{"formula": "rhombohedral Ni₅O₈", "sg": "R3̄m", "xc": "r2SCAN+U+rVV10", "magnetic moment [μB/formula unit]": 0.00}
{"formula": "MnZn13", "sg": "C2/m", "xc": "HSEsol", "remark": "other calculations of this phase find no net moment", "net moment [μB/formula unit]": 2.85}
{"formula": "cubic Ir₂Cd₂O₇", "sg": "Fd3̄m", "xc": "DFT-r2SCAN", "remark": "the magnetic order is undecided", "total spin moment [μB/formula unit]": 0.86}
{"formula": "hexagonal AgSrSb", "sg": "P6₃/mmc", "xc": "r2SCAN+rVV10", "magnetic moment [μB per formula unit]": 0.00}
{"formula": "orthorhombic PbRhMg", "sg": "Pnma", "xc": "DFT-r2SCAN", "total spin moment per formula unit [μB]": 0.00}
{"formula": "rhombohedral GaCoO₃", "sg": "R3c", "xc": "r2SCAN+rVV10", "net moment per formula unit [μB]": 0.00}
{"formula": "tetragonal Y₄SbSe₃", "sg": "I4/mmm", "xc": "DFT-r2SCAN", "net magnetic moment [μB per formula unit]": 0.00}
{"formula": "tetragonal Co₂La₂O₃Se₂", "sg": "I4/mmm", "xc": "DFT-r2SCAN", "total spin moment per formula unit [μB]": 0.00}
{"formula": "tetragonal SnGaSbO₆", "sg": "P4₂nm", "xc": "DFT-HSE06", "net moment per formula unit [μB]": 0.00}
{"formula": "tetragonal Mn₂BaP₂", "sg": "I4/mmm", "xc": "DFT-PBE", "remark": "other calculations of this phase find no net moment", "total magnetic moment per formula unit [μB]": 2.77}
{"formula": "MnFe2Pd2Ni7", "sg": "Pmm2", "xc": "DFT-PBEsol", "remark": "another spin order may be lower", "net magnetic moment per formula unit [μB]": 14.22}
{"formula": "orthorhombic CrFCl₂", "sg": "Immm", "xc": "TM", "remark": "other calculations of this phase find no net moment", "magnetic moment per formula unit [μB]": 3.0}